Ga<sub>3</sub>IrSc (space group Pm-3m, #221)
functional: DFT (r2SCAN)
hull distance: 20 meV per atom
cohesive energy: 4.63 eV/atom
DOS(E<sub>F</sub>): 0.37 per eV per atom
band-structure Sommerfeld coefficient γ<sub>band</sub>: 4.30 mJ/(mol K²)
ρ: 9.20 g/cm³
formation energy with SOC: -0.696 eV/atom

Ca<sub>2</sub>N<sub>4</sub>SrW (space group Pbca, #61)
functional: DFT (r2SCAN)
vibrational contribution to the entropy at 50 K: 15.2 J/(mol K)
vibrational contribution to the entropy at 100 K: 52.8 J/(mol K)
vibrational contribution to the entropy at 200 K: 127.2 J/(mol K)
vibrational contribution to the entropy at 298 K: 185.6 J/(mol K)
vibrational contribution to the entropy at 600 K: 306.4 J/(mol K)
vibrational contribution to the entropy at 1000 K: 404.0 J/(mol K)

HfP<sub>2</sub>Rh<sub>2</sub> (space group P-3m1, #164)
functional: PBEsol+DMFT
Sommerfeld coefficient γ: 5.430 mJ/(mol K²)

InLa<sub>2</sub>Pt<sub>4</sub>Sb<sub>3</sub> (space group P-4m2, #115)
functional: DFT (r2SCAN)
hull distance: 35 meV per atom
cohesive energy: 5.06 eV/atom
DOS(E<sub>F</sub>): 0.36 per eV per atom
band-structure Sommerfeld coefficient γ<sub>band</sub>: 8.4 mJ/(mol K²)
ρ: 11.24 g/cm³
formation energy with SOC: -0.971 eV/atom

Ca<sub>2</sub>CrO<sub>4</sub> (space group I4/mmm, #139)
functional: PBEsol+DMFT
Sommerfeld coefficient γ: 36.470 mJ/(mol K²)

VP2 (space group C2/m), -1.6% uniaxial strain along [001]
functional: PBEsol+DMFT
Sommerfeld coefficient γ: 0.915 mJ/(mol K²)

Zr4Ir2N (space group Fd-3m)
functional: DFT (r2SCAN)
hull distance: 0.0 meV per atom
cohesive energy: 7.17 eV/atom
DOS(E<sub>F</sub>): 0.74 per eV per atom
band-structure Sommerfeld coefficient γ<sub>band</sub>: 12.11 mJ/(mol K²)
ρ: 10.58 g/cm³
formation energy with SOC: -1.203 eV/atom

AsSe<sub>3</sub>Si (space group R-3, #148)
functional: r²SCAN+rVV10
vibrational contribution to the entropy at 50 K: 30.5 J/(mol K)
vibrational contribution to the entropy at 100 K: 73.5 J/(mol K)
vibrational contribution to the entropy at 200 K: 137.5 J/(mol K)
vibrational contribution to the entropy at 298 K: 181.5 J/(mol K)
vibrational contribution to the entropy at 600 K: 264.5 J/(mol K)
vibrational contribution to the entropy at 1000 K: 327.0 J/(mol K)

Sc2IrCo (space group I41/amd)
functional: PBEsol+DMFT
Sommerfeld coefficient γ: 5.084 mJ/(mol K²)

NiRhSb<sub>2</sub>Sr (space group P4/nmm, #129)
functional: PBEsol+DMFT
remark: doubtful: the k-mesh, or the interpolation on it, may be too coarse
Sommerfeld coefficient γ: 10.945 mJ/(mol K²)

MnRhTiS4 (space group Cm)
functional: DFT (r2SCAN)
hull distance: 58 meV per atom
cohesive energy: 4.68 eV/atom
DOS(E<sub>F</sub>): 0.27 per eV per atom
band-structure Sommerfeld coefficient γ<sub>band</sub>: 4.41 mJ/(mol K²)
ρ: 4.60 g/cm³

Fe3Ga (space group Pm-3n)
functional: PBEsol+DMFT
Sommerfeld coefficient γ: 112.64 mJ/(mol K²)

As<sub>3</sub>NiSr<sub>2</sub> (space group Fmmm, #69)
functional: DFT (r2SCAN)
hull distance: 108 meV per atom
cohesive energy: 3.68 eV/atom
DOS(E<sub>F</sub>): 0.46 per eV per atom
band-structure Sommerfeld coefficient γ<sub>band</sub>: 6.48 mJ/(mol K²)
ρ: 5.31 g/cm³

YFe2Si2 (space group I4/mmm)
functional: DFT (r2SCAN)
hull distance: 0.0 meV per atom
cohesive energy: 5.14 eV/atom
DOS(E<sub>F</sub>): 0.27 per eV per atom
band-structure Sommerfeld coefficient γ<sub>band</sub>: 3.15 mJ/(mol K²)
ρ: 5.47 g/cm³

ordered PbTe<sub>0.5</sub>Se<sub>0.5</sub> (space group R-3m, #166)
functional: r²SCAN+rVV10, harmonic, at constant volume
harmonic heat capacity C<sub>V</sub> at 298 K (r2SCAN): 49.2 J/(mol K)

Ba<sub>3</sub>O<sub>6</sub>Zr<sub>2</sub> (space group I4/mmm, #139)
functional: DFT (r2SCAN)
hull distance: 102 meV per atom
cohesive energy: 6.31 eV/atom
DOS(E<sub>F</sub>): 0.10 per eV per atom
band-structure Sommerfeld coefficient γ<sub>band</sub>: 2.6 mJ/(mol K²)
ρ: 5.96 g/cm³

Al<sub>3</sub>Ca<sub>3</sub>PdSi<sub>2</sub> (space group P-62m, #189)
functional: DFT (r2SCAN)
hull distance: 12 meV per atom
cohesive energy: 4.00 eV/atom
DOS(E<sub>F</sub>): 0.35 per eV per atom
band-structure Sommerfeld coefficient γ<sub>band</sub>: 7.47 mJ/(mol K²)
ρ: 3.35 g/cm³

Cu<sub>2</sub>GaSSe<sub>2</sub> (space group Cc, #9)
functional: DFT (r2SCAN)
hull distance: 2 meV per atom
cohesive energy: 3.61 eV/atom
DOS(E<sub>F</sub>): 0.48 per eV per atom
band-structure Sommerfeld coefficient γ<sub>band</sub>: 6.78 mJ/(mol K²)
ρ: 5.30 g/cm³

GaNiV<sub>4</sub> (space group Cmmm, #65), (010) surface, 12.4 Å thick film
functional: PBEsol+DMFT
Sommerfeld coefficient γ: 24.174 mJ/(mol K²)

GaNiPt (space group P6<sub>3</sub>/mmc, #194)
functional: PBEsol+DMFT
Sommerfeld coefficient γ: 2.829 mJ/(mol K²)

Pt2RhAl (space group Fmmm)
functional: DFT (r2SCAN)
hull distance: 9 meV per atom
cohesive energy: 5.78 eV/atom
DOS(E<sub>F</sub>): 0.58 per eV per atom
band-structure Sommerfeld coefficient γ<sub>band</sub>: 5.48 mJ/(mol K²)
ρ: 15 g/cm³
formation energy with SOC: -0.660 eV/atom

Cu<sub>3</sub>SeTe<sub>3</sub>V (space group R3m, #160)
functional: DFT (r2SCAN)
vibrational contribution to the entropy at 50 K: 42.4 J/(mol K)
vibrational contribution to the entropy at 100 K: 113.6 J/(mol K)
vibrational contribution to the entropy at 200 K: 224.0 J/(mol K)
vibrational contribution to the entropy at 298 K: 297.6 J/(mol K)
vibrational contribution to the entropy at 600 K: 432.8 J/(mol K)
vibrational contribution to the entropy at 1000 K: 533.6 J/(mol K)

Al<sub>5</sub>CaPtRh (space group Imm2, #44)
functional: DFT (r2SCAN)
hull distance: 89 meV per atom
cohesive energy: 4.68 eV/atom
DOS(E<sub>F</sub>): 0.41 per eV per atom
band-structure Sommerfeld coefficient γ<sub>band</sub>: 7.76 mJ/(mol K²)
ρ: 5.45 g/cm³
formation energy with SOC: -0.783 eV/atom

CoPdPtV (space group I-4m2, #119)
functional: PBEsol+DMFT
Sommerfeld coefficient γ: 13.948 mJ/(mol K²)